Calculated properties

Formula	Symmetry	Functional	Mean radius of the first coordination shell around the phosphorus site [Å]
La2C2P4ClF	Pm, No. 6	r²SCAN	1.637